DFT results

## Y3Ag [P4/mmm, #123]
r2SCAN results
energy above hull: 49 meV/atom
cohesive energy: 3.92 eV/atom
states at Fermi level: 0.88 per eV per atom
unenhanced Sommerfeld coefficient: 8.24 mJ/(mol K²)
density: 5.36 g/cm³

## Ni2PdSi4 [R-3m]
r2SCAN results
energy above hull: 23 meV/atom
cohesive energy: 5.00 eV/atom
states at Fermi level: 0.24 per eV per atom
unenhanced Sommerfeld coefficient: 3.99 mJ/(mol K²)
density: 5.88 g/cm³

## La2NiSi [Amm2, #38]
r2SCAN results
energy above hull: 33 meV/atom
cohesive energy: 4.87 eV/atom
states at Fermi level: 0.66 per eV per atom
unenhanced Sommerfeld coefficient: 6.24 mJ/(mol K²)
density: 6.26 g/cm³

## Mg6HgPb2 [P-62m, #189]
r2SCAN results
energy above hull: 31 meV/atom
cohesive energy: 1.98 eV/atom
states at Fermi level: 0.20 per eV per atom
unenhanced Sommerfeld coefficient: 4.23 mJ/(mol K²)
density: 6.02 g/cm³
formation energy with spin-orbit coupling: -0.190 eV/atom